First-principles data

Q: What does HSE06 give for a Li–In defect pair (Liᵢ–In_Ga) in wurtzite gallium mononitride?
A: The E_b for p-type limit, E_F = E_v (> 0 is attractive) is 0.07 eV, the E_b for E_F = E_v + E_g/2 (> 0 is attractive) is 0.07 eV, the E_b for n-type limit, E_F = E_c (> 0 is attractive) is 0.07 eV and the E_b for neutral defects (> 0 is attractive) is 0.07 eV.

Q: What does r²SCAN give for Rh₅Fe₃ (space group Cmmm)?
A: The stiffness matrix element C44 is 101 GPa, the stiffness matrix element C55 is 131 GPa and the stiffness matrix element C66 is 137 GPa.

Q: What does PBEsol give for LiRhTe2 (space group P-3m1)?
A: The lowest Γ-point phonon frequency excluding acoustic modes (imaginary reported as negative) is 134.4 1/cm.

Task: estimate the r²SCAN+rVV10 result for Fm-3m Na2S(111) on P21/m PbTi3O7(001).
Answer: ideal work of separation (W_sep) 0.679 J/m², minimum atom–atom distance between film and substrate 2.37 Å and dipole potential step across the interface -2.13 eV

Task: estimate the r²SCAN+rVV10 result for Rb3LiNp2Se6 (space group C2/m).
Answer: E_hull 11 meV per atom, E_coh per atom 4.11 eV/atom, theoretical density 5.54 g/cm^3 and ΔH_f (incl. SOC) -1.589 eV/atom

Q: What does PBEsol give for nickel monogermanide (space group P6/mmm)?
A: The E_form is -0.28 eV/atom.

Q: What does r²SCAN+SOC give for CeBaCs₂O₄ (space group P2/m)?
A: The magnitude of the valence-band spin splitting is 0.00 meV, the valence-band spin-splitting coefficient α is 0.00 eV Å, the spin-splitting energy ΔE (CB) is 0.00 meV and the spin-splitting parameter α of the conduction band is 0.00 eV Å.

Task: estimate the HSE06 result for Al₃Ru₄Mo (space group P4/mmm).
Answer: lowest Γ-point phonon frequency excluding acoustic modes (imaginary reported as negative) 165.5 1/cm

Q: What does r²SCAN+rVV10 with HSE06 band edges give for antisite Cd on the Mg sublattice (CdMg) in CdMgTe₂ (space group Cm) (2a site, fractional coordinates 0.25, 0, 0.75, growth limit where the defect forms most readily)?
A: The midgap formation energy is -0.01 eV.

Task: estimate the r²SCAN result for MnErGe (space group Pnma).
Answer: average QTAIM atomic volume of Er 16.6 Å³, average QTAIM atomic volume of Mn 16.2 Å³ and average QTAIM atomic volume of Ge 25.1 Å³

Task: estimate the r²SCAN-L result for Cr₈Ta₃Zr (space group P4̄m2).
Answer: D(E) averaged from about 0.4 eV below to about 0.4 eV above E_F 0.909 states/eV per atom

Task: estimate the r²SCAN result for Ni₂Mg₅Y (space group Immm).
Answer: stiffness matrix element C44 17.4 GPa, stiffness matrix element C55 37.2 GPa and stiffness matrix element C66 47.2 GPa

Task: estimate the HSE06 result for SnPt₅ (space group Cmmm).
Answer: calculated band gap 0.00 eV

Q: What does HSE06 give for Ga vacancy in Sr2LaGaO5 (space group Fmmm) (remark: further charges may be stable)?
A: The (+/−) charge transition level above the VBM is 0.83 eV, the (+/−) charge transition level below the CBM is 4.16 eV, the (−/3−) charge transition level above the VBM is 1.75 eV and the (−/3−) charge transition level below the CBM is 3.24 eV.

Task: estimate the PBEsol result for CsAuTeSe2 (space group C2/c).
Answer: electron effective mass 0.25 m₀

Q: What does r²SCAN give for Cu2S (space group P43212)?
A: The electron Fröhlich parameter α_e is 0.190, the polaron binding energy E_pol (electron) is 5.1 meV, the electron effective mass including polaronic renormalisation is 0.29 m₀, the Fröhlich α (holes) is 0.374, the polaron binding energy E_p (holes) is 10 meV and the polaronic hole mass is 1.1 m₀.

Q: What does r²SCAN give for the (116) surface of ZrIn3 (space group I4/mmm)?
A: The γ_surf is 0.89 J/m².

Task: estimate the r²SCAN result for Pd₉V₂Mg (space group P4/mmm).
Answer: incompressibility 168 GPa

Q: What does r²SCAN+rVV10 give for a neutral vacant Ge site (VGe) in SnGe₇Te₈ (space group R3m) (Wyckoff 3a, (x, y, z) = (0, 0, 0.5), Ge-rich chemical potentials)?
A: The E_f is -0.16 eV.

Task: estimate the HSE06 result for the CaBa₃ (112̄0) surface (space group P6̄m2) (8.4 Å thick) (remark: doubtful: a label or description may not fit the structure that was computed).
Answer: D(E) averaged from about 0.2 eV below to about 0.2 eV above E_F 1.058 states/eV per atom

Task: estimate the r²SCAN+rVV10 and r²SCAN result for Cd₄HgTe₅ (space group R3m) (remark: signs depend on the cell's orientation).
Answer: piezoelectric strain coefficient d15 -2.2 pC/N, piezoelectric strain coefficient d22 -2.1 pC/N, piezoelectric strain coefficient d31 -1.4 pC/N and piezoelectric strain coefficient d33 2.8 pC/N

Q: What does r²SCAN give for the (10-2) surface of Pr3Re2O9 (space group P-1) (remark: 4f levels left out)?
A: The surface semilocal EA is 4.44 eV and the surface ionisation energy I at the semilocal level is 4.85 eV.

Q: What does r²SCAN+rVV10 give for SnP₂S₆ (space group R3) (at T = 600 K)?
A: The cubic force at classical thermal amplitudes (% of harmonic) is 22, the 4ph percentage of the scattering rate of heat-carrying modes is 13 and the Wigner coherence term as a percentage of total κ_L is 5.

Task: estimate the r²SCAN result for AuTiHf₂C (space group P4/mmm).
Answer: λ_dip (reflectance) 530 nm and reflectivity at the dip wavelength 46 %